Simulation summary

formula  space group  method  remark  result
TeOSe  P21/m, monoclinic  BEEF-vdW  doubtful: it relaxed to a cell whose proportions differ from the given one's by over 8%  unit cell volume 149.2 Å³; number of formula units Z 2; volume per atom 24.87 Å³
AlB5Sb6  Amm2  PBE+D3(BJ)  -  unit cell volume (Z = 2) 552.6 Å³; volume per atom 23.02 Å³
Bi2Ag2S3Te3  Cm, monoclinic  PBE  -  unit cell volume 618.7 Å³; number of formula units Z 2
PdNi4  R-3m, rhombohedral  r2SCAN+rVV10  -  unit cell volume (hexagonal axes) 171.9 Å³; number of formula units Z 3
Ge7C  Pmm2, orthorhombic  PET-OMat-S (machine-learned potential)  -  unit cell volume (8 atoms) 163.5 Å³; volume per atom 20.43 Å³
NbCrScO6  P-31c, trigonal  r2SCAN+U  -  unit cell volume (18 atoms) 199.4 Å³
PdIn  Pm-3m, cubic  HSE06  -  unit cell volume 35.07 Å³; number of atoms in the cell 2; volume per atom 17.53 Å³
Ga2Se  P-3m1  r2SCAN+rVV10  -  unit cell volume (Z = 26) 1782 Å³
MnFePtNi5  Imma  MACE-MPA-0 (machine-learned potential)  -  unit cell volume (Z = 4) 383.9 Å³
rocksalt gallium nitride  Fm-3m, cubic  PBE  -  unit cell volume 78.67 Å³; number of formula units Z 4
Ru3CoB6  P3m1, trigonal  PBEsol  -  unit cell volume (Z = 1) 88.80 Å³
ScCuBaSe3  C2/m, monoclinic  HSEsol  -  unit cell volume 576.7 Å³; number of formula units Z 4